Calculated properties

Crystal & Symmetry & Theory & Elastic constant (C44) [GPa] & Elastic constant (C55) [GPa] & Elastic constant (C66) [GPa] \\
\hline
Yb$_{2}$FeC$_{4}$ & No. 72 & DFT-r2SCAN & 49.7 & 59.5 & 29.6 \\